| Formula | Symmetry | Theory | Result |
|---|---|---|---|
| PtNi₃ | C2/m, #12 | mBEEF | magnetic moment per formula unit 2.66 μB |
| LiTiIr₂ | P4/mmm, #123 | DFT (r2SCAN) | magnetic moment 0.00 μB/formula unit |